Simulation summary

Crystal; Symmetry; Method; Result
CeIr2Si; I4_1/amd; DFT-r2SCAN; states at Fermi level with spin-orbit coupling 0.71 per eV per atom
Ba2Cu2SbP; P-6m2; r²SCAN+rVV10; states at Fermi level with spin-orbit coupling 0.16 per eV per atom
CuPtSbS2; Cmc2_1; DFT-r2SCAN; states at Fermi level with spin-orbit coupling 0.06 per eV per atom
InW3Te3; P63/m; r²SCAN+rVV10; states at Fermi level with spin-orbit coupling 0.05 per eV per atom
Pt3CuAl2; P4/mmm; DFT-r2SCAN; "states at Fermi level with spin-orbit coupling 0.28 per eV per atom; cohesive energy with spin-orbit coupling 5.21 eV/atom"
Sn3S; Pmm2; r²SCAN+rVV10; states at Fermi level with spin-orbit coupling 0.34 per eV per atom
Mg3CuAu4; P4/mmm; DFT-r2SCAN; states at Fermi level with spin-orbit coupling 0.28 per eV per atom
BaPtIn4; Pmma; DFT-r2SCAN; states at Fermi level with spin-orbit coupling 0.28 per eV per atom
SrPdIn2Sn; I4mm; DFT-r2SCAN; states at Fermi level with spin-orbit coupling 0.36 per eV per atom
GaSi2Te6; C2/c; r²SCAN+rVV10; states at Fermi level with spin-orbit coupling 0.47 per eV per atom
CsRe(CN)3; Fm-3m; DFT-r2SCAN; states at Fermi level with spin-orbit coupling 0.20 per eV per atom
YV2Ir2; I4/mmm; DFT-r2SCAN; "states at Fermi level with spin-orbit coupling 0.54 per eV per atom; cohesive energy with spin-orbit coupling 5.89 eV/atom"